Simulation summary

At the PET-OMat-S (machine-learned potential) level, epsilon-TiH₂ (space group No. 139) shows a volume of the conventional unit cell of 43.12 Å³ and a number of atoms in the cell of 6.